We ran r2SCAN+rVV10 on monoclinic Mo$_{3}$Se$_{3}$STe$_{2}$ [Cm, monoclinic] (remark: doubtful) and found that its CBM effective mass is 0.66 mₑ.
When monoclinic Fe$_{2}$Te$_{3}$O$_{12}$ [P2$_{1}$/c, monoclinic] is calculated with r2SCAN meta-GGA (remark: not the ground state), the max. atomic spin moment m$_{s}$ is 4.062 μ_B.
When a (100) slab of orthorhombic phosphoryl dibromide fluoride (POBr$_{2}$F) [Pnma, orthorhombic] is calculated with r2SCAN+rVV10, the surface formation energy is 0.09 J m⁻².
We ran r2SCAN meta-GGA on β-aluminum titanate [Cmcm, orthorhombic] (at T = 300 K) and found that its cubic anharmonic force as a percentage of the harmonic force at classical thermal displacements is 12, its percentage share of four-phonon interactions in the scattering of heat-conducting phonons is 8 and its off-diagonal contribution to lattice thermal conductivity in percent is 7.
When the (111) surface of Ni3O4 [Fd-3m] (ending in Ni over Ni and 4 O and, on the other side, ending in Ni over 4 O) is calculated with r2SCAN meta-GGA, the average surface energy is 1.54 J m⁻² and the average tensile surface stress (τ$_{11}$ + τ$_{22}$)/2 is 0.2 N/m.
When tetragonal LaNiIrGa$_{2}$ [I-4m2, tetragonal] is calculated with r2SCAN meta-GGA, the formation energy per atom is -0.67 eV atom⁻¹.
We ran r2SCAN meta-GGA on orthorhombic Ca$_{2}$LaRhPt$_{2}$Pb$_{3}$ [Amm2, orthorhombic] and found that its Ca 3d partial density of states at the Fermi level per eV per Ca atom is 0.45, its La 5d partial density of states at the Fermi level per eV per La atom is 0.74, its La 4f partial density of states at the Fermi level per eV per La atom is 0.11, its Rh 4d partial density of states at the Fermi level per eV per Rh atom is 0.59, its Pt 5d partial density of states at the Fermi level per eV per Pt atom is 0.20 and its Pb 6s partial density of states at the Fermi level per eV per Pb atom is 0.024.
We ran DFT (PBEsol) on tetragonal Ni$_{2}$AuPb [P4/mmm, tetragonal] and found that its Debye characteristic temperature from elastic data is 228.4 K.
When monoclinic RbLaCdO$_{3}$ [P2$_{1}$/m, monoclinic] is calculated with r2SCAN meta-GGA, the hull distance is 88 meV atom⁻¹, the cohesive energy is 4.59 eV atom⁻¹ and the density is 5.36 g/cc.
When monoclinic tin arsenide (SnAs) [C2/m, monoclinic] is calculated with HSE06 hybrid DFT, the volume is 28.9 A^3/atom.
We ran r2SCAN meta-GGA on hexagonal MnNi$_{6}$Zn [P-6m2, hexagonal] and found that its volume is 11.1 A^3/atom.
When monoclinic Ta$_{7}$Mo [C2/m, monoclinic] is calculated with r2SCAN meta-GGA, the real permittivity ε′ at 633 nm is -1.2 and the imaginary part of the dielectric function at 633 nm is 12.
When trigonal FeSn$_{2}$(CN)$_{6}$ [P-3, trigonal] is calculated with r2SCAN+rVV10, the formation energy per atom is 0.21 eV atom⁻¹.
When tetragonal Rh$_{3}$Al [P4/mbm, tetragonal] is calculated with HSE06 hybrid DFT (remark: doubtful: it includes the strain energy of another functional's geometry), the formation energy per atom is -0.63 eV atom⁻¹.
We ran DFT-LDA on KRb3Tl4S4 [P3m1, trigonal] and found that its volume is 31.0 A^3/atom.
When monoclinic IrBr$_{3}$Cl [Cc, monoclinic] is calculated with r2SCAN+rVV10, the worst-axis ρ$_{0λ}$ is 305 ×10⁻¹⁶ Ω m².
When triclinic C$_{24}$H$_{15}$BiF$_{6}$O$_{8}$S$_{8}$ [P-1, triclinic] is calculated with DFT-LDA, the calculated E$_{g}$^dir is 0.422 eV.
When a (001) slab of triclinic GaS$_{2}$ [P-1, triclinic] is calculated with r2SCAN+D4, the surface formation energy is 0.27 J m⁻².
When tetragonal ordered Hf$_{2}$Sn$_{0.5}$Ge$_{0.5}$ [P4/mcc, tetragonal] is calculated with r2SCAN meta-GGA, the Ge–Ge nearest-neighbor distance is 2.73 Å, the Sn–Sn nearest-neighbor distance is 2.73 Å and the shortest Hf–Ge bond length is 2.82 Å.
When orthorhombic GaAl$_{3}$P$_{3}$N [Pmm2, orthorhombic] is calculated with HSE06 hybrid DFT (remark: doubtful: it includes the strain energy of another functional's geometry), the formation energy per atom is -0.67 eV atom⁻¹.
When monoclinic AcBeBrF$_{4}$ [C2/m, monoclinic] is calculated with r2SCAN meta-GGA, the valence-band separation E$_{v1}$ − E$_{v2}$ is 0.70 eV.
We ran r2SCAN meta-GGA on tetragonal Ba$_{8}$Si [I4/mmm, tetragonal] and found that its d ln μ/d ln V of the magnetic moment μ is 0.54 and its bulk modulus is 7.7 GPa.
We ran r2SCAN meta-GGA on tetragonal Ir$_{2}$NiSi [I4/mcm, tetragonal] and found that its magnetization M is 0.13 μ_B/atom.
We ran r2SCAN meta-GGA on orthorhombic Pr$_{5}$Sn$_{4}$ [Pnma, orthorhombic] and found that its DOS(E$_{F}$) is 0.44 per eV per atom.
We ran HSE06 + spin-orbit coupling on holes in WC-type niobium nitride and found that its peak relaxation-time-normalized power factor at 300 K is 9.7 ×10¹⁰ W/(m K² s), its peak relaxation-time-normalized power factor at 600 K is 33 ×10¹⁰ W/(m K² s) and its peak relaxation-time-normalized power factor at 900 K is 63 ×10¹⁰ W/(m K² s).
We ran r2SCAN meta-GGA on tetragonal Rb$_{2}$Sc$_{2}$F$_{4}$BrCl$_{3}$ [I4mm, tetragonal] and found that its low-frequency dielectric constant is 7.0.
We ran PBEsol+DMFT on trigonal PdCu$_{4}$In$_{3}$ [P3m1, trigonal] and found that its largest persistent d-electron local moment in the paramagnet is 0.014 μ_B, its maximum equal-time d-shell moment is 0.564 μ_B and its quasi-particle mass in units of the bare band mass is 1.003.
We ran r2SCAN meta-GGA on orthorhombic CaNi$_{4}$Ga [Cmmm, orthorhombic] and found that its Drude plasma frequency is 4.29 eV, its v$_{F}$,rms is 3.85 ×10⁵ m/s, its ρ$_{0λ}$ product is 10.8 ×10⁻¹⁶ Ω m², its lowest plasma frequency ω$_{p}$ is 3.82 eV, its largest principal plasma frequency is 4.65 eV and its product of bulk resistivity and mean free path (ρ$_{0λ}$) along the optimal axis is 8.97 ×10⁻¹⁶ Ω m².
When monoclinic Ir(SO$_{4}$)$_{2}$ [C2/m, monoclinic] is calculated with HSE06 hybrid DFT, the magnitude of the largest Ir magnetic moment within atomic spheres is 0.51 μ_B.
When Ca2(SO4)(OH)2 [C2/c] is calculated with r2SCAN meta-GGA, the calculated minimum direct band gap is 6.04 eV.
When orthorhombic ScMoO$_{4}$ [Pbcn, orthorhombic] (at T = 300 K) is calculated with r2SCAN+U, the phonon thermal conductivity is 6.5 W/m-K, the isotopically pure lattice thermal conductivity is 6.6 W/m-K, the lattice contribution to the thermal conductivity with 100 nm grains is 4.8 W/m-K, the lattice contribution to the thermal diffusivity is 2.4 mm²/s, the volumetric specific heat at constant volume is 2.73 MJ/(m³ K) and the heat-capacity-weighted anharmonic linewidth (% of frequency) is 2.2.
When holes in monoclinic Ca$_{3}$Al$_{2}$N$_{4}$ [C2/c, monoclinic] is calculated with HSE06 + spin-orbit coupling, the peak relaxation-time-normalized power factor at 300 K is 9.0 ×10¹⁰ W/(m K² s), the peak relaxation-time-normalized power factor at 600 K is 20 ×10¹⁰ W/(m K² s) and the peak relaxation-time-normalized power factor at 900 K is 30 ×10¹⁰ W/(m K² s).